Computed values

r2SCAN+rVV10 run on TiO(IO3)2 (space group Cmc21) finished: unit-cell volume (Z = 4) = 589.2 Å³